With r2SCAN, we obtain for the Sc-Fe-Cu-Sn compound Sc4Fe3CuSn4 (Pm) a magnetic moment per formula unit of 0.00 μB.